| Formula | Space group | Case | Theory | E<sub>f</sub>(q = +1, E<sub>F</sub> = E<sub>VBM</sub>) [eV] | E<sub>f</sub>(q = 0, E<sub>F</sub> = E<sub>VBM</sub>) [eV] | E<sub>f</sub>(q = -1, E<sub>F</sub> = E<sub>VBM</sub>) [eV] |
|---|---|---|---|---|---|---|
| IrF<sub>3</sub> | R-3c | interstitial Cu (Cu<sub>i</sub>), in the growth regime where the defect forms most readily | r2SCAN with HSE06 band edges | 3.03 | 4.95 | 7.20 |